{"formula": "Fe2Se3", "sg": "R-3c", "xc": "PBEsol+DMFT", "linear specific heat coefficient γ [mJ/(mol K²)]": 8.430}